Calculated properties

When Al₂AgCo [P4/mmm] is calculated with GGA-PBE (remark: not the ground state), the unit cell volume is 56.18 Å³, the number of formula units Z is 1 and the volume per atom is 14.05 Å³.

When GaAl₃Te₃Se [Immm] is calculated with SevenNet-l3i5 (machine-learned potential), the cell volume V is 385.0 Å³ and the number of formula units Z is 2.

When Al₆CoRh₂Ru₃ [Immm] is calculated with GGA-PBEsol, the cell volume is 308.0 Å³ and the number of formula units Z is 2.

When ordered Al₀.₅In₀.₅N [P4/mmm] is calculated with rSCAN, the conventional cell volume (4 atoms) is 42.81 Å³.

When RbCuFeF7 [C2] is calculated with r2SCAN+U, the unit-cell volume is 1189 Å³ and the number of formula units Z is 8.

When In₃DyO₆ [Pcca] is calculated with r²SCAN, the unit cell volume (Z = 8) is 1085 Å³ and the volume per atom is 13.56 Å³.

We ran PET-OMAD-S (machine-learned potential) on WHfN₂ [C2/m] and found that its unit cell volume is 259.8 Å³ and its number of atoms in the cell is 24.

We ran PET-OMat-S (machine-learned potential) on PdZr [P4/nmm] and found that its unit cell volume (Z = 2) is 76.00 Å³.

We ran r²SCAN on Sn₃Ti₅ [P6₃/mcm] and found that its volume of the conventional unit cell (16 atoms) is 303.7 Å³.

We ran r²SCAN on AlMnTh [P4/nmm] and found that its unit cell volume (6 atoms) is 135.3 Å³.

When Ir₂LaB₂ [Fddd] is calculated with r²SCAN, the unit cell volume (Z = 8) is 613.2 Å³.

We ran GGA-PBEsol on Pt₅La [P6/mmm] and found that its volume of the conventional unit cell is 109.5 Å³ and its number of atoms in the cell is 6.

When Pd₂Sr₂SiGe₅ [Amm2] is calculated with GGA-PBEsol, the conventional cell volume (20 atoms) is 396.3 Å³.

When SnMgSb₂ [I4̄2d] is calculated with GGA-PBEsol, the cell volume (Z = 4) is 550.6 Å³ and the volume per atom is 34.41 Å³.

We ran GGA-PBEsol on AgAuO [Cmme] and found that its volume of the unit cell is 205.3 Å³ and its number of atoms in the cell is 12.

When Cd₃SeTe₂ [I4/mmm] is calculated with PET-OMAD-S (machine-learned potential), the conventional cell volume is 307.1 Å³ and the number of atoms in the cell is 12.

We ran LDA on SnPtZnLi [F4̄3m] and found that its volume of the conventional unit cell (Z = 4) is 242.3 Å³.

When ordered Sn₀.₃Si₀.₇ [R3m] is calculated with GFN1-xTB (tight binding), the unit cell volume (hexagonal axes, 30 atoms) is 749.0 Å³ and the volume per atom is 24.97 Å³.

When ZnTiBr6 [R-3] is calculated with LDA, the unit cell volume (hexagonal axes) is 580.2 Å³, the number of formula units Z is 3 and the volume per atom is 24.17 Å³.

We ran PET-OMat-S (machine-learned potential) on NiHf₄ [I4/mmm] and found that its cell volume is 197.1 Å³, its number of formula units Z is 2 and its volume per atom is 19.71 Å³.

We ran r²SCAN on ScFe₂CaN₃ [Pmmm] and found that its unit cell volume (Z = 1) is 87.99 Å³.

We ran rVV10 on ordered GeS₁.₅Te₀.₅ [P3m1] and found that its unit cell volume (6 atoms) is 135.5 Å³.

We ran rVV10 on Sn₂HfS₃Se₃ [P3m1] and found that its unit cell volume is 224.9 Å³ and its number of formula units Z is 1.

When HgMg₂Te₃ [Cc] is calculated with GGA-PBEsol, the unit-cell volume is 809.1 Å³ and the number of formula units Z is 4.

We ran r²SCAN on Zn₂CoMn₂ [I4/mmm] and found that its conventional cell volume (Z = 2) is 133.5 Å³.

We ran r²SCAN on SnTa₄C₂As [P6̄m2] and found that its volume of the conventional unit cell is 119.7 Å³ and its number of atoms in the cell is 8.

When Nb6Fe6CuZn16 [Fm-3m] is calculated with GGA-PBE, the cell volume V is 1685 Å³ and the number of atoms in the cell is 116.

When NbY₂LiO₆ [P2₁/c] is calculated with r²SCAN, the cell volume is 236.4 Å³ and the number of atoms in the cell is 20.

We ran LDA on Ca₂As [I4/mmm] and found that its volume of the unit cell (12 atoms) is 302.6 Å³.

We ran HSE on Co₂FeGe [P4/mmm] and found that its conventional cell volume is 47.23 Å³ and its number of formula units Z is 1.

We ran PBE+D3(BJ) on ordered Mg₀.₅Zn₀.₅Te [P3m1] and found that its conventional cell volume (4 atoms) is 122.1 Å³ and its volume per atom is 30.52 Å³.

When GaIn₄As₅ [I4̄m2] is calculated with PET-OMAD-S (machine-learned potential), the unit cell volume is 542.5 Å³ and the number of formula units Z is 2.